Crystal & Space group & Method & Result \\
\hline
Ca4BiSbS & Cmcm & r²SCAN+rVV10 & electron occupation of the 6s subshell per bismuth atom 1.8; VBM-referenced center of mass of the occupied Bi 6s partial DOS -10.00 eV; electron occupation of the 6p subshell per bismuth atom 4.9; VBM-referenced center of mass of the occupied Bi 6p partial DOS -1.40 eV; electron occupation of the 5s subshell per antimony atom 1.8; VBM-referenced center of mass of the occupied Sb 5s partial DOS -8.39 eV \\
BaFeRhAs$_2$ & I$\bar{4}$m2 & DFT-r2SCAN & electron occupation of the 5p subshell per barium atom 6.0; band center ε_5p − E$_F$ of occupied Ba states -14.13 eV; electron occupation of the 3d subshell per iron atom 6.7; band center ε_3d − E$_F$ of occupied Fe states -3.03 eV; electron occupation of the 4d subshell per rhodium atom 8.4; band center ε_4d − E$_F$ of occupied Rh states -3.00 eV \\
Li$_6$Ce$_4$F$_{19}$ & I23 & r²SCAN+U & electron occupation of the 5d subshell per cerium atom 1.0; band center ε_5d − E$_F$ of occupied Ce states -5.51 eV; electron occupation of the 2p subshell per fluorine atom 5.6; band center ε_2p − E$_F$ of occupied F states -4.54 eV \\
BaLaAu$_2$ & P4/mmm & DFT-r2SCAN & electron occupation of the 5p subshell per barium atom 6.0; band center ε_5p − E$_F$ of occupied Ba states -14.37 eV; electron occupation of the 5d subshell per lanthanum atom 2.4; band center ε_5d − E$_F$ of occupied La states -2.52 eV; electron occupation of the 4f subshell per lanthanum atom 0.2; band center ε_4f − E$_F$ of occupied La states -2.45 eV \\
Ba$_4$BiSbO & Cmcm & r²SCAN+rVV10 & electron occupation of the 5p subshell per barium atom 5.9; VBM-referenced center of mass of the occupied Ba 5p partial DOS -13.44 eV; electron occupation of the 6s subshell per bismuth atom 1.8; VBM-referenced center of mass of the occupied Bi 6s partial DOS -9.41 eV; electron occupation of the 6p subshell per bismuth atom 4.8; VBM-referenced center of mass of the occupied Bi 6p partial DOS -0.92 eV \\
Ba$_6$Au$_2$As & Pnnm & DFT-r2SCAN & electron occupation of the 5p subshell per barium atom 6.0; band center ε_5p − E$_F$ of occupied Ba states -14.53 eV; electron occupation of the 5d subshell per gold atom 9.9; band center ε_5d − E$_F$ of occupied Au states -4.75 eV; electron occupation of the 4s subshell per arsenic atom 1.9; band center ε_4s − E$_F$ of occupied As states -9.79 eV \\
InZrF$_5$ & C2/c & DFT-r2SCAN & electron occupation of the 5s subshell per indium atom 1.8; VBM-referenced center of mass of the occupied In 5s partial DOS -0.99 eV; electron occupation of the 5p subshell per indium atom 0.4; VBM-referenced center of mass of the occupied In 5p partial DOS -3.93 eV; electron occupation of the 4d subshell per zirconium atom 1.5; VBM-referenced center of mass of the occupied Zr 4d partial DOS -5.65 eV \\
La$_4$Co$_3$Ni & Pmm2 & DFT-r2SCAN & electron occupation of the 3d subshell per nickel atom 8.8; band center ε_3d − E$_F$ of occupied Ni states -2.02 eV \\
barite-type RaSO$_4$ & - & DFT-r2SCAN & electron occupation of the 3p subshell per sulfur atom 1.2; VBM-referenced center of mass of the occupied S 3p partial DOS -5.62 eV; electron occupation of the 2p subshell per oxygen atom 5.0; VBM-referenced center of mass of the occupied O 2p partial DOS -2.44 eV \\
La$_2$RhPt$_3$Zn$_4$ & P$\bar{4}$m2 & DFT-r2SCAN & electron occupation of the 5d subshell per platinum atom 9.2; band center ε_5d − E$_F$ of occupied Pt states -3.35 eV; electron occupation of the 3d subshell per zinc atom 10; band center ε_3d − E$_F$ of occupied Zn states -7.31 eV \\
Cr$_3$C & Cmcm & DFT-r2SCAN & electron occupation of the 3d subshell per chromium atom 5.1; band center ε_3d − E$_F$ of occupied Cr states -2.51 eV; electron occupation of the 2p subshell per carbon atom 3.4; band center ε_2p − E$_F$ of occupied C states -5.19 eV \\
CaNi2As2 & P4/nmm & DFT-r2SCAN & electron occupation of the 3d subshell per nickel atom 8.9; band center ε_3d − E$_F$ of occupied Ni states -2.04 eV; electron occupation of the 4s subshell per arsenic atom 1.7; band center ε_4s − E$_F$ of occupied As states -11.69 eV; electron occupation of the 4p subshell per arsenic atom 4.0; band center ε_4p − E$_F$ of occupied As states -4.08 eV \\
Sr2GeSe4 & P21/m & r²SCAN+rVV10 & electron occupation of the 4s subshell per germanium atom 1.2; VBM-referenced center of mass of the occupied Ge 4s partial DOS -9.71 eV; electron occupation of the 4p subshell per germanium atom 2.3; electron occupation of the 4p subshell per selenium atom 4.9; VBM-referenced center of mass of the occupied Se 4p partial DOS -1.99 eV \\
Sr$_2$NiPd$_4$Sn$_3$ & P$\bar{4}$m2 & DFT-r2SCAN & electron occupation of the 5p subshell per tin atom 3.0; band center ε_5p − E$_F$ of occupied Sn states -2.76 eV \\
Na2GaBS4 & I-4 & DFT-r2SCAN & electron occupation of the 4s subshell per gallium atom 1.0; VBM-referenced center of mass of the occupied Ga 4s partial DOS -7.42 eV; electron occupation of the 4p subshell per gallium atom 1.8; electron occupation of the 2p subshell per boron atom 2.3; electron occupation of the 3p subshell per sulfur atom 4.7; VBM-referenced center of mass of the occupied S 3p partial DOS -2.18 eV \\
LaSc$_4$Ga$_5$ & P4/mmm & DFT-r2SCAN & electron occupation of the 4s subshell per gallium atom 1.2; band center ε_4s − E$_F$ of occupied Ga states -6.54 eV; electron occupation of the 4p subshell per gallium atom 2.3; band center ε_4p − E$_F$ of occupied Ga states -2.47 eV \\
YRh4Ga3 & R-3m & DFT-r2SCAN & electron occupation of the 4d subshell per yttrium atom 2.1; band center ε_4d − E$_F$ of occupied Y states -3.30 eV; electron occupation of the 4d subshell per rhodium atom 8.4; band center ε_4d − E$_F$ of occupied Rh states -2.81 eV; electron occupation of the 4s subshell per gallium atom 1.0; band center ε_4s − E$_F$ of occupied Ga states -7.62 eV \\
C$_{19}$H$_{17}$NO$_2$ & P$\bar{1}$ & r²SCAN+rVV10 & electron occupation of the 2p subshell per carbon atom 2.8; VBM-referenced center of mass of the occupied C 2p partial DOS -4.61 eV; electron occupation of the 1s subshell per hydrogen atom 0.7; VBM-referenced center of mass of the occupied H 1s partial DOS -5.40 eV; electron occupation of the 2p subshell per oxygen atom 4.6; VBM-referenced center of mass of the occupied O 2p partial DOS -3.64 eV \\
CeThTiN$_4$ & Cmcm & DFT-r2SCAN & electron occupation of the 5d subshell per cerium atom 1.5; VBM-referenced center of mass of the occupied Ce 5d partial DOS -2.94 eV; electron occupation of the 4f subshell per cerium atom 1.0; VBM-referenced center of mass of the occupied Ce 4f partial DOS -1.51 eV; electron occupation of the 6d subshell per thorium atom 1.6; VBM-referenced center of mass of the occupied Th 6d partial DOS -3.17 eV \\
Rb$_2$HfTeO$_6$ & Fm$\bar{3}$m & DFT-r2SCAN & electron occupation of the 4p subshell per rubidium atom 5.9; VBM-referenced center of mass of the occupied Rb 4p partial DOS -8.07 eV; electron occupation of the 5d subshell per hafnium atom 1.8; VBM-referenced center of mass of the occupied Hf 5d partial DOS -3.26 eV; electron occupation of the 5s subshell per tellurium atom 0.7; VBM-referenced center of mass of the occupied Te 5s partial DOS -9.58 eV \\
δ-AuSn & - & DFT-r2SCAN & electron occupation of the 5d subshell per gold atom 9.6; band center ε_5d − E$_F$ of occupied Au states -5.22 eV; electron occupation of the 5s subshell per tin atom 1.7; band center ε_5s − E$_F$ of occupied Sn states -7.13 eV; electron occupation of the 5p subshell per tin atom 2.6; band center ε_5p − E$_F$ of occupied Sn states -3.49 eV \\
La$_2$PdAg & Amm2 & DFT-r2SCAN & electron occupation of the 5d subshell per lanthanum atom 2.1; band center ε_5d − E$_F$ of occupied La states -1.80 eV; electron occupation of the 4f subshell per lanthanum atom 0.1; band center ε_4f − E$_F$ of occupied La states -1.89 eV; electron occupation of the 4d subshell per palladium atom 9.3; band center ε_4d − E$_F$ of occupied Pd states -3.17 eV \\
YUSi$_2$O$_8$ & I$\bar{4}$m2 & r²SCAN+U & electron occupation of the 3p subshell per silicon atom 0.8; VBM-referenced center of mass of the occupied Si 3p partial DOS -4.62 eV; electron occupation of the 2p subshell per oxygen atom 4.9; VBM-referenced center of mass of the occupied O 2p partial DOS -3.00 eV \\
Na2Ca3PaTe6 & C2/m & r²SCAN+rVV10 & electron occupation of the 6d subshell per protactinium atom 2.5; electron occupation of the 5f subshell per protactinium atom 1.9; VBM-referenced center of mass of the occupied Pa 5f partial DOS -0.70 eV; electron occupation of the 5s subshell per tellurium atom 1.8; VBM-referenced center of mass of the occupied Te 5s partial DOS -10.72 eV; electron occupation of the 5p subshell per tellurium atom 5.0 \\
KAgThCl6 & P-31c & r²SCAN+rVV10 & electron occupation of the 3p subshell per potassium atom 6.0; VBM-referenced center of mass of the occupied K 3p partial DOS -11.98 eV; electron occupation of the 4d subshell per silver atom 9.9; VBM-referenced center of mass of the occupied Ag 4d partial DOS -1.38 eV; electron occupation of the 6d subshell per thorium atom 2.0; electron occupation of the 5f subshell per thorium atom 0.6 \\
BaAlV$_2$O$_8$ & P$\bar{3}$m1 & DFT-r2SCAN & electron occupation of the 2p subshell per oxygen atom 4.9; band center ε_2p − E$_F$ of occupied O states -2.13 eV \\
Na$_3$InV$_2$O$_8$ & C2/m & DFT-r2SCAN & electron occupation of the 5s subshell per indium atom 0.5; VBM-referenced center of mass of the occupied In 5s partial DOS -5.01 eV; electron occupation of the 5p subshell per indium atom 0.7; VBM-referenced center of mass of the occupied In 5p partial DOS -3.43 eV; electron occupation of the 3d subshell per vanadium atom 3.0; VBM-referenced center of mass of the occupied V 3d partial DOS -2.89 eV \\
HfMn$_2$ & P6$_3$/mmc & DFT-r2SCAN & electron occupation of the 5d subshell per hafnium atom 3.2; band center ε_5d − E$_F$ of occupied Hf states -1.87 eV; electron occupation of the 3d subshell per manganese atom 5.7; band center ε_3d − E$_F$ of occupied Mn states -2.66 eV \\
MnF4 & I41/a & r²SCAN+U & electron occupation of the 3d subshell per manganese atom 4.6; VBM-referenced center of mass of the occupied Mn 3d partial DOS -3.72 eV; electron occupation of the 2p subshell per fluorine atom 5.5; VBM-referenced center of mass of the occupied F 2p partial DOS -2.50 eV \\
Sc$_3$MnRh$_4$ & R$\bar{3}$m & DFT-r2SCAN & electron occupation of the 3d subshell per scandium atom 1.8; band center ε_3d − E$_F$ of occupied Sc states -2.63 eV; electron occupation of the 3d subshell per manganese atom 5.4; band center ε_3d − E$_F$ of occupied Mn states -3.00 eV; electron occupation of the 4d subshell per rhodium atom 8.5; band center ε_4d − E$_F$ of occupied Rh states -2.68 eV \\
Zr$_3$IrAl$_3$Si$_2$ & P$\bar{6}$2m & DFT-r2SCAN & electron occupation of the 3p subshell per silicon atom 3.0; band center ε_3p − E$_F$ of occupied Si states -3.78 eV \\
Zr$_3$Ru & P4/mmm & DFT-r2SCAN & electron occupation of the 4d subshell per zirconium atom 3.1; band center ε_4d − E$_F$ of occupied Zr states -1.64 eV; electron occupation of the 4d subshell per ruthenium atom 7.4; band center ε_4d − E$_F$ of occupied Ru states -2.60 eV \\